First-principles data

Within HLE17, InCrO<sub>2</sub> (space group R-3m) (+1.5% equibiaxial strain in (11-20)) (remark: doubtful) is found to have a spin polarization near the Fermi level of 12.67 %.